Computed values

| crystal | space group | functional | remark | magnetic moment [μB/formula unit] |
|---|---|---|---|---|
| K4TeO4 | P-1 | r2SCAN | - | 0.00 |
| NaVO2 | P2/c | HSE06 | - | 0.00 |
| Ti5Cu3Co2 intermetallic | P3m1, no. 156 | PBEsol | another spin order may be lower | 0.96 |
| cesium zirconium selenide (Cs3Zr4Se8) | R-3m, no. 166 | r2SCAN+rVV10 | - | 0.00 |